{"compound": "scandium manganese cobalt germanide ScMnCoGe2", "space_group": "I-4m2, No. 119", "method": "r²SCAN", "reflectance at 450 nm [%]": 44, "reflectance at 550 nm [%]": 47, "reflectance at 633 nm [%]": 50, "reflectance at 650 nm [%]": 51}
{"compound": "Y4Al4O11", "space_group": "Pm", "system": "electrons", "method": "HSE06+SOC", "S (300 K, doping 1e+18 cm⁻³) [μV K⁻¹]": -603, "S (300 K, doping 1e+19 cm⁻³) [μV K⁻¹]": -405, "S (300 K, doping 1e+20 cm⁻³) [μV K⁻¹]": -214, "S (300 K, doping 1e+21 cm⁻³) [μV K⁻¹]": -62}
{"compound": "BaGe2Br6", "space_group": "C2/m", "method": "r2SCAN+rVV10", "theoretical bandgap in the monolayer limit [eV]": 2.55, "theoretical minimum direct band gap of the monolayer [eV]": 2.57}
{"compound": "Cm(OH)3", "space_group": "P63/m", "method": "r²SCAN", "volume [Å³/atom]": 9}
{"compound": "barium cadmium sulfide BaCdS2", "space_group": "Pnma, No. 62", "method": "HSE06 with spin-orbit coupling where it matters, at 300 K", "hole density-of-states effective mass (HSE06) [m0]": 1.87}
{"compound": "CdZn4SSe4", "space_group": "I-4m2, No. 119", "system": "(100) slab, 4.0 Å film", "method": "HSE12", "theoretical energy band gap [eV]": 3.4}
{"compound": "yttrium manganese aluminum silicide Y3MnAl3Si2", "space_group": "P-62m, No. 189", "system": "(10-10) slab, 11.8 Å film", "method": "HSE", "remark": "not the ground state; doubtful: it includes the strain energy of another functional's geometry", "γ_surf [J m-2]": 1.4}
{"compound": "amorphous ZrO2", "system": "Pb on Zr's site", "method": "HSE", "remark": "this method missed its lab check; a learned potential made the glass; only 2 of 6 sites gave a value", "σ of the vertical level E − EV over sites, q = +1 → 0 [eV]": 0.48}
{"compound": "tungsten oxide W2O3", "space_group": "P63/mmc, No. 194", "method": "HSE06+D3(BJ)", "theoretical energy band gap [eV]": 0.0}
{"compound": "potassium palladium platinum selenide K2Pd3PtSe6", "space_group": "R-3m, No. 166", "method": "HSE", "theoretical smallest direct gap [eV]": 1.71, "theoretical Eg^SOC [eV]": 1.59, "theoretical minimum vertical band gap in the presence of SOC [eV]": 1.59}
{"compound": "platinum arsenide PtAs2", "space_group": "Pa-3, No. 205", "method": "vdW-DF-cx", "G_iso [GPa]": 90.4, "isotropic modulus of elasticity E [GPa]": 226, "isotropic Poisson's ratio": 0.251, "elastic stiffness c11 [GPa]": 318, "elastic stiffness c12 [GPa]": 67.9, "elastic stiffness c13 [GPa]": 67.9}
{"compound": "Zn3AsP", "space_group": "P21/m, No. 11", "method": "r²SCAN", "elastic tensor component C44 [GPa]": 14.6, "elastic tensor component C55 [GPa]": 34.1, "elastic tensor component C66 [GPa]": 39.8, "elastic tensor component C15 [GPa]": 14.8, "elastic tensor component C25 [GPa]": 7.5, "elastic tensor component C35 [GPa]": 10.9}
{"compound": "K3Cu2MgF9", "space_group": "P4/mmm", "method": "HSE", "theoretical smallest direct gap [eV]": 3.35}
{"compound": "CaGeF6", "space_group": "R-3, No. 148", "system": "holes", "method": "HSE06+SOC", "remark": "The holes are so heavy that they may hop rather than move in bands, which the calculation assumes", "peak τ-scaled power factor σS²/τ at 300 K [×10¹⁰ W/(m K² s)]": 6.0, "peak τ-scaled power factor σS²/τ at 600 K [×10¹⁰ W/(m K² s)]": 6.3, "peak τ-scaled power factor σS²/τ at 900 K [×10¹⁰ W/(m K² s)]": 5.8}
{"compound": "Zr6O11", "space_group": "Pmm2", "method": "r²SCAN", "max. polar LO freq. [cm⁻¹]": 709}
{"compound": "indium telluride In2Te3", "space_group": "Imm2, No. 44", "method": "r2SCAN+rVV10", "E_form [eV per atom]": -0.4, "experiment": "In2Te3 (F-43m): formation enthalpy = -47 kcal/mol, or -0.408 eV/atom (298 K)"}
{"compound": "Cu2SiSe2.688S0.312", "space_group": "Cc, No. 9", "system": "random alloy", "method": "HSE", "band gap to the lowest conduction band at (0, 1, 0) on the Brillouin zone boundary [eV]": 1.80}
{"compound": "Zr4AlC3", "space_group": "P63/mmc", "method": "r2SCAN, from the Fermi surface", "average plasma frequency ωp [eV]": 3.09}
{"compound": "L12 FePd3", "space_group": "Pm-3m, No. 221", "system": "(111) slab", "method": "r²SCAN", "workfunction [eV]": 4.9}
{"compound": "cubic PbSe (110)/orthorhombic Ca2SiO4 (100)", "method": "r2SCAN+rVV10 with HSE06 band edges", "valence band offset Ev(PbSe) − Ev(Ca2SiO4) [eV]": 3.02}
{"compound": "CoCmO3", "space_group": "R-3c", "method": "r2SCAN+U", "remark": "One compound that might be among its lowest competing phases, Co3Cm4O10 (structure by analogy, space group P2_1/c, with 68 atoms in its primitive cell), went uncalculated, so the energy above the hull may be too low", "ΔE_hull [meV per atom]": 40}
{"compound": "K3VO(CO3)(O2)2", "space_group": "Cm, No. 8", "system": "electrons", "method": "r2SCAN+SOC", "remark": "The electrons are so heavy that they may hop rather than move in bands, which the calculation assumes", "S (300 K, doping 1e+18 cm⁻³) [μV K⁻¹]": -750, "S (300 K, doping 1e+19 cm⁻³) [μV K⁻¹]": -552, "S (300 K, doping 1e+20 cm⁻³) [μV K⁻¹]": -353, "S (300 K, doping 1e+21 cm⁻³) [μV K⁻¹]": -155}
{"compound": "TlPO2F2", "space_group": "Cmcm, No. 63", "method": "r2SCAN+rVV10 shifted to the HSE06 gap", "na(589 nm)": 1.75, "real part of the refractive index for E ∥ b at 589 nm": 1.67, "refractive index at 589 nm for light polarized along c": 1.70}
{"compound": "a-Te0.85Sb0.15", "method": "r2SCAN+rVV10", "remark": "a learned potential made the glass", "harmonic specific heat at 500 K [kJ/(kg K)]": 0.195, "harmonic specific heat at 600 K [kJ/(kg K)]": 0.196}